Calculations on monoclinic Ba2GeO4 [P2_1/m] with DFT (r2SCAN) yield an elastic constant (C11) of 83.2 GPa, an elastic constant (C12) of 32.4 GPa, an elastic constant (C13) of 49.3 GPa, an elastic constant (C22) of 69.8 GPa, an elastic constant (C23) of 42.1 GPa and an elastic constant (C33) of 87.7 GPa.
Calculations on interstitial N in Ca3AsN [Pnma] (in the growth that favours it most) with r2SCAN with HSE06 band edges (remark: further charges may be stable) yield a formation energy with Fermi level at valence band top (charge +2) of 2.26 eV, a formation energy with Fermi level at valence band top (charge +1) of 1.84 eV and a formation energy with Fermi level at valence band top (charge -1) of 2.41 eV.